DFT results

CdGa4Sb4Se [Cm]
functional: r2SCAN+rVV10
splitting between the lowest and next conduction bands at the conduction band minimum: 1.43 eV
minimum splitting between the top two valence bands near the VBM: 0.04 eV
minimum eigenvalue of the hole effective-mass tensor: 0.10 m_0
maximum eigenvalue of the hole effective-mass tensor: 1.48 m_0
splitting between the spin-up and spin-down valence band maxima: 0.00 eV
energy separation to the next band at the valence band maximum: 0.13 eV

LiAlSe2 [Pna21]
functional: r2SCAN+rVV10
splitting between the lowest and next conduction bands at the conduction band minimum: 0.59 eV
minimum splitting between the top two valence bands near the VBM: 0.02 eV
minimum eigenvalue of the hole effective-mass tensor: 0.67 m_0
maximum eigenvalue of the hole effective-mass tensor: 2.45 m_0
splitting between the spin-up and spin-down valence band maxima: 0.00 eV
energy separation to the next band at the valence band maximum: 0.08 eV